Compound; Space group; Method; Cp at 300 K (PBEsol) [J/(mol K)]
cubic K2LiAlF6; Fm-3m; PBEsol, quasi-harmonic to first order, at constant pressure; 226
yttrium magnesium rhodium germanide (Y₄MgRh₆Ge₆); Im3̄m, #229; PBEsol, quasi-harmonic to first order, at constant pressure, with the electrons' part, if any; 411
ordered Sr₀.₅Ca₀.₅Tl₃; P4/mmm, #123; PBEsol, quasi-harmonic to first order, at constant pressure, with the electrons' part, if any; 106.8
ScRe3OsSi2; Amm2; PBEsol, quasi-harmonic to first order, at constant pressure, with the electrons' part, if any; 160.3
calcium cadmium germanide (CaCdGe); P6̄2m, #189; PBEsol, quasi-harmonic to first order, at constant pressure; 74.4
cesium protactinium selenide (CsPaSe₃); Pm3̄m, #221; PBEsol, quasi-harmonic to first order, at constant pressure; 122.0
D022 HfAl₃; -; PBEsol, quasi-harmonic to first order, at constant pressure; 92.4
CsLiBrCl; P4/nmm; PBEsol, quasi-harmonic to first order, at constant pressure, with the electrons' part, if any; 105.2
intermetallic Sc₂PtGa₃; P3m1, #156; PBEsol, quasi-harmonic to first order, at constant pressure; 145.8
CaHg3; Pm-3m; PBEsol, quasi-harmonic to first order, at constant pressure, with the electrons' part, if any; 107.6
NbNi4Ga4; P63/mmc; PBEsol, quasi-harmonic to first order, at constant pressure, with the electrons' part, if any; 216.9
Ti2NbAl; Fm-3m; PBEsol, quasi-harmonic to first order, at constant pressure; 95.2